compound & space group & method & remark & result \\
\hline
bismuth dioxide & C2/c, No. 15 & r²SCAN & - & unit-cell volume (24 atoms) 342.9 Å³ \\
Sr$_5$S$_4$Se & C2/m, No. 12 & HSE & - & unit-cell volume 563.7 Å³; number of formula units Z 2 \\
Mg$_{14}$ZnGa & P-6m2, No. 187 & r²SCAN & - & unit-cell volume (Z = 1) 341.0 Å³ \\
Pb$_2$SSe & P4/mmm, No. 123 & WC & - & unit-cell volume 110.2 Å³; number of atoms in the cell 4 \\
rutile-type iridium oxide & - & DFT-LDA & - & unit-cell volume 62.56 Å³; number of formula units Z 2 \\
CaAgMo$_2$O$_8$ & C2, No. 5 & r²SCAN+U & - & unit-cell volume (24 atoms) 309.4 Å³ \\
indium(III) chloride & C2/m, No. 12 & r²SCAN+rVV10 & - & unit-cell volume (Z = 4) 420.8 Å³; volume per atom 26.30 Å³ \\
TaSi$_3$C$_2$Ge$_2$ & Cm, No. 8 & GGA-PBE & - & unit-cell volume 230.5 Å³; number of atoms in the cell 16 \\
GeSi2O6 & C222 & rigid-ion Morse (force field) & - & unit-cell volume 268.0 Å³; number of formula units Z 2 \\
LaVTe$_4$ & P2/m, No. 10 & PBE+D3(BJ) & - & unit-cell volume 183.2 Å³; number of atoms in the cell 6 \\
Pt$_4$NiPdSi$_3$ & Pm, No. 6 & AM05 & - & unit-cell volume 122.4 Å³; number of formula units Z 1 \\
MnAg$_2$Hg$_2$ & C2/m, No. 12 & r²SCAN & - & unit-cell volume 197.2 Å³; number of atoms in the cell 10 \\
BiPdSbO6 & P-31c & r²SCAN & - & unit-cell volume (18 atoms) 237.2 Å³ \\
O1-NiO2 & P-3m1 & r²SCAN+rVV10 & - & unit-cell volume (Z = 1) 28.83 Å³; volume per atom 9.610 Å³ \\
Mg$_2$Cd$_5$FeSn$_4$O$_{16}$ & P1, No. 1 & r²SCAN+U & - & unit-cell volume 366.2 Å³; number of atoms in the cell 28 \\
NaSr$_4$N$_2$I$_3$ & R-3m, No. 166 & r²SCAN & - & unit-cell volume (hexagonal axes, 30 atoms) 837.6 Å³ \\
Ti4Rh2N & Fd-3m & r²SCAN & - & unit-cell volume (112 atoms) 1541 Å³; volume per atom 13.76 Å³ \\
ScMoF$_6$ & R-3, No. 148 & r²SCAN+U & - & unit-cell volume (hexagonal axes, 24 atoms) 358.8 Å³; volume per atom 14.95 Å³ \\
B2 IrAl & Pm-3m & r²SCAN & - & unit-cell volume (Z = 1) 26.83 Å³ \\
Ba$_2$FeAuO$_5$ & Pmmm, No. 47 & r²SCAN & - & unit-cell volume 130.6 Å³; number of atoms in the cell 9 \\
SrMg$_{17}$Zn$_{18}$Se$_{18}$S$_{18}$ & P3m1, No. 156 & r²SCANh & - & unit-cell volume 1660 Å³; number of formula units Z 1; volume per atom 23.05 Å³ \\
GdScB$_4$ & P6/mmm, No. 191 & r²SCAN & - & unit-cell volume (12 atoms) 134.5 Å³; volume per atom 11.21 Å³ \\
tin carbide & P6$_3$mc, No. 186 & GGA-PBE & - & unit-cell volume (Z = 4) 130.8 Å³ \\
FeCo$_2$Sn$_3$ & Cmmm, No. 65 & GGA-PBE & doubtful & unit-cell volume (Z = 2) 214.9 Å³; volume per atom 17.91 Å³ \\
Zr$_3$Al$_2$C$_4$ & R-3m, No. 166 & GGA-PBE & - & unit-cell volume (hexagonal axes) 337.5 Å³; number of formula units Z 3; volume per atom 12.50 Å³ \\
CuZn$_2$GaSe$_4$ & P-42c, No. 112 & r²SCAN+rVV10 & - & unit-cell volume 351.2 Å³; number of atoms in the cell 16 \\
Sc$_5$AgSe$_8$ & F-43m, No. 216 & PET-MAD-S 1.6 (machine-learned potential) & - & unit-cell volume 1422 Å³; number of formula units Z 4 \\
BaTiAs2O8 & P-3 & MACE-MPA-0+D3(BJ) (machine-learned potential) & - & unit-cell volume (Z = 1) 174.6 Å³ \\
fcc copper & - & GGA-PBEsol & - & unit-cell volume (4 atoms) 45.30 Å³ \\
Nb$_2$Mo$_2$O$_{11}$ & R-3m, No. 166 & PBE+D3(BJ) & - & unit-cell volume (hexagonal axes) 705.5 Å³; number of formula units Z 3; volume per atom 15.68 Å³ \\
Y$_3$GaTe$_2$ & Immm, No. 71 & r²SCAN & - & unit-cell volume 341.2 Å³; number of formula units Z 2; volume per atom 28.43 Å³ \\
Hg$_3$GeS$_4$ & P1, No. 1 & HSE06+D3(BJ) & - & unit-cell volume 182.0 Å³; number of formula units Z 1 \\